With r2SCAN, we obtain for tetragonal AuMg4Pd5 (space group P4/mmm) an absorption cross section per unit volume of a small sphere in water from 400 to 700 nm of 26 μm²/μm³ and an absorption cross section per unit volume of a small sphere in water from 700 to 1350 nm of 4.8 μm²/μm³.

With r2SCAN, we obtain for orthorhombic Pt6Sc5Ti (space group Immm) an absorption cross section per unit volume of a small sphere in water from 400 to 700 nm of 27 μm²/μm³ and an absorption cross section per unit volume of a small sphere in water from 700 to 1350 nm of 5.9 μm²/μm³.

Calculations on rhombohedral InY2Zn16 (space group R3m) with r2SCAN yield an absorption cross section per unit volume of a small sphere in water from 400 to 700 nm of 7.8 μm²/μm³ and an absorption cross section per unit volume of a small sphere in water from 700 to 1350 nm of 3.7 μm²/μm³.

With r2SCAN, we obtain for rhombohedral Cu2InRuY4 (space group R-3m) an absorption cross section per unit volume of a small sphere in water from 400 to 700 nm of 17 μm²/μm³ and an absorption cross section per unit volume of a small sphere in water from 700 to 1350 nm of 7.8 μm²/μm³.